r²SCAN run on Al3PtV12 (space group Pmmm) finished: slope of ln(magnetic moment) vs. ln(volume) = 10.3, inverse volume compressibility = 168 GPa
r²SCAN run on Cu2PO4 (space group P-1) finished: slope of ln(magnetic moment) vs. ln(volume) = 0.18, inverse volume compressibility = 76.2 GPa
r²SCAN run on V4Y3SrO16 (space group P-4m2) finished: slope of ln(magnetic moment) vs. ln(volume) = 0.40, inverse volume compressibility = 119 GPa
r²SCAN run on NiCr (space group P4/mmm) finished: slope of ln(magnetic moment) vs. ln(volume) = 1.56, inverse volume compressibility = 157 GPa
r²SCAN run on Cu6Ag6Sb4SeS12 (space group I-43m) finished: slope of ln(magnetic moment) vs. ln(volume) = 0.28, inverse volume compressibility = 59.2 GPa
r²SCAN run on Y8Ge5S (space group I-4) finished: slope of ln(magnetic moment) vs. ln(volume) = 0.46, inverse volume compressibility = 70.3 GPa
r²SCAN run on V6Cr5Mn (space group Immm) finished: slope of ln(magnetic moment) vs. ln(volume) = 3.78, inverse volume compressibility = 130 GPa
r²SCAN+rVV10 run on Bi3Sr2Ba3 (space group P6_3/mcm) finished: slope of ln(magnetic moment) vs. ln(volume) = 0.02, inverse volume compressibility = 27.2 GPa